Calculated properties

Crystal; Symmetry; Case; Method; Remark; Result
Cs6OTe2; P-3m1, no. 164; -; r2SCAN; -; "minimum optical phonon frequency ω_min at the Γ point (imaginary modes negative) 20.30 cm-1; ε∞ (isotropic average) 4.033; long-wavelength index of refraction (isotropic average) 2.008; birefringence n∥ − n⊥ relative to the optic axis 0.005"
LiGeNbO5; Pnma, no. 62; conduction electrons; HSE06+SOC; -; "maximum PF/τ at 300 K 14 ×10¹⁰ W/(m K² s); maximum PF/τ at 600 K 22 ×10¹⁰ W/(m K² s); maximum PF/τ at 900 K 29 ×10¹⁰ W/(m K² s)"
MoW2Nb6; C2/m, no. 12; -; r2SCAN; -; "R(450 nm) 59 %; R(550 nm) 58 %; R(633 nm) 60 %; R(650 nm) 60 %"
BeCd3S2Te2; P3m1, no. 156; at p = 6 GPa; r2SCAN0; -; calculated direct gap Eg,dir 1.916 eV
Mg3Rb2GeAs4; C222, no. 21; -; r2SCAN+rVV10; -; calculated minimum direct band gap 1.11 eV
Au2HfMg; Fm-3m, no. 225; -; AM05; -; formation energy per atom -0.6 eV per atom
SnIn2MgN4(010) surface; Pmn2_1, no. 31; -; r2SCAN+rVV10; on (010), with the saddle 0.87 eV below the gas; Ea(H2O(g) dissociative adsorption, this run's XC functional) 0.00 eV
L12 Pt3Fe; -; +3% strain applied along the [110] axis; MACE-MPA-0 (machine-learned potential); "not the ground state; without LO-TO splitting"; ω_max(Γ) 183 cm-1